[DFT (r2SCAN)] a-Al₅₀N₅₀, interstitial Cu atom, average over sites (remark: the same calculation in HSE06 failed its lab check in oxides; a learned potential made the glass): transition level above valence band (+2/+1) = -0.02 eV, transition level above valence band (+1/0) = 2.27 eV, transition level above valence band (0/-1) = 2.16 eV, transition level above valence band (+1/-1) = 2.22 eV
[hybrid DFT (HSE06)] GaGeO₃ in P3̄1m, O monovacancy: transition level above valence band (+2/+1) = 1.58 eV, transition level below conduction band (+2/+1) = 2.35 eV, transition level above valence band (+1/0) = 1.71 eV, transition level below conduction band (+1/0) = 2.22 eV
[r2SCAN with HSE06 band edges] Al₂AsP in P4̄m2, P-on-Al antisite defect: transition level above valence band (+2/+1) = 0.95 eV, transition level below conduction band (+2/+1) = 0.97 eV, transition level above valence band (+1/0) = 1.36 eV, transition level below conduction band (+1/0) = 0.55 eV
[r2SCAN with HSE06 band edges] CaTe₂O₅ in P2₁/c, Te monovacancy, on the 4e position, fractional coordinates 0.26, 0.68, 0.22: transition level above valence band (+1/0) = 1.13 eV, transition level below conduction band (+1/0) = 3.58 eV, transition level above valence band (0/-1) = 2.20 eV, transition level below conduction band (0/-1) = 2.52 eV, transition level above valence band (-3/-4) = 2.60 eV, transition level below conduction band (-3/-4) = 2.12 eV
[hybrid DFT (HSE06)] Ca₂Se₃O₈ in P1̄, Na at the Ca position, Wyckoff site 2i, x = 0.21, y = 0.34, z = 0.04 (remark: further charges may be stable): transition level above valence band (+1/-1) = 0.96 eV, transition level below conduction band (+1/-1) = 3.97 eV
[PBE0] monoclinic Ga₂O₃, C–H defect pair (C_O–Hᵢ) (remark: C_O–H_i(+5) may not be converged; the host may rearrange around C_O–H_i(+5)): transition level above valence band (+5/+3) = 1.93 eV
[hybrid DFT (HSE06)] CuYBaSe₃ in Cmcm, Y-on-Ba antisite defect (remark: further charges may be stable): transition level above valence band (+1/0) = 1.74 eV, transition level below conduction band (+1/0) = 0.04 eV
[hybrid DFT (HSE06)] monoclinic HfO2 in P21/c, F on O's site next to N on O's site: transition level above valence band (+5/+3) = 1.05 eV, transition level below conduction band (+5/+3) = 4.63 eV, transition level above valence band (+3/0) = 1.49 eV, transition level below conduction band (+3/0) = 4.20 eV, transition level above valence band (0/-1) = 5.66 eV, transition level below conduction band (0/-1) = 0.03 eV